Q: What does r2SCAN+rVV10 give for Rb$_{2}$KAu$_{3}$P$_{2}$ (R$\bar{3}$m)?
A: The crystal density is 6.42 g/cm³, the energy relative to the most stable decomposition products is 26 meV atom⁻¹ and the cohesive energy per atom is 3.17 eV atom⁻¹.

Task: estimate the r2SCAN+rVV10 result for Ga(SO4)F (P1).
Answer: crystal density 3.62 g/cm³, energy relative to the most stable decomposition products 39 meV atom⁻¹ and cohesive energy per atom 4.51 eV atom⁻¹